Simulation summary

Ba4Cu3Au (#25) | r2SCAN meta-GGA | electrons per atom (filled shells, Ba 5p) 6.0 | band centre from the Fermi level (filled shells, Ba 5p) -14.35 eV | electrons per atom (filled shells, Cu 3d) 9.9 | band centre from the Fermi level (filled shells, Cu 3d) -2.82 eV | electrons per atom (filled shells, Au 5d) 9.8 | band centre from the Fermi level (filled shells, Au 5d) -4.80 eV